TiNbSn4 in I4/mcm, Mo substituting for Nb, 1 in 4; MACE-MPA-0 (machine-learned potential); substitution energy E_sub: 0.22 eV
GaAlPSb in No. 115, S replacing P (next to 4 Al), 1-in-8 replacement; LAK (remark: doubtful: it includes the strain energy of another functional's geometry); substitution energy E_sub: 0.51 eV